{"formula": "La1 N5 Si3", "sg": "P2₁2₁2₁, No. 19", "case": "positive charge carriers (holes)", "xc": "HSE06 + SOC", "S at carrier concentration 1e+18 cm⁻³ and T = 900 K [μV K⁻¹]": 774, "S at carrier concentration 1e+19 cm⁻³ and T = 900 K [μV K⁻¹]": 576, "S at carrier concentration 1e+20 cm⁻³ and T = 900 K [μV K⁻¹]": 378, "S at carrier concentration 1e+21 cm⁻³ and T = 900 K [μV K⁻¹]": 183}
{"formula": "C1 Cd1 N2", "sg": "R3̄m, No. 166", "case": "(0001) in-plane biaxial strain of -0.5%", "xc": "r²SCAN", "strain component in the direction normal to (0001) [%]": 0.294}
{"formula": "Al1 Be2 Cu1 S4", "sg": "I4̄2m, No. 121", "xc": "AFQMC", "E_coh [eV per atom]": 4.432}
{"formula": "Be1 Na2 O4 Si1", "sg": "P2₁/c, No. 14", "case": "Li-on-Be substitution (Li_Be)", "xc": "r²SCAN with HSE06 band edges", "remark": "further charges may be stable", "PL FWHM (300 K, electron capture, initial charge 0) [eV]": 0.82}